Calculated properties

According to r2SCAN, trigonal Mn2Fe3Al4 in P-3m1 has a mean atomic volume of 13 Å3/atom.